Computed values

Within HSE06, a Hf substitutional on Si in a-O0.6667Si0.3333 (avg. over sites) (remark: this method missed its lab check; a learned potential made the glass; HSE06 spreads holes too much in silica; only 1 of 6 sites gave a value) is found to have a vertical level above valence band (charge 0 to -1) of 8.26 eV and a vertical level below conduction band (charge 0 to -1) of -0.78 eV.
Within HSE06, an Ir substitutional on In in a-O0.5714In0.1429Ga0.1429Zn0.1429 (avg. over sites) (remark: this method missed its lab check; a learned potential made the glass; often inside a band) is found to have a vertical level above valence band (charge +1 to 0) of 3.03 eV and a vertical level below conduction band (charge +1 to 0) of -0.32 eV.
Within HSE06, a La substitutional on Si in a-Si0.4N0.4O0.2 (avg. over sites) (remark: this method missed its lab check in oxides; a learned potential made the glass; only 2 of 6 sites gave a value) is found to have a vertical level above valence band (charge -1 to 0) of 0.21 eV and a vertical level below conduction band (charge -1 to 0) of 4.67 eV.
Within HSE06, Ta on Al's site in amorphous AlN (mean over sites) (remark: this method missed its lab check in oxides; a learned potential made the glass) is found to have a vertical level above valence band (charge 0 to +1) of 1.40 eV and a vertical level below conduction band (charge 0 to +1) of 2.16 eV.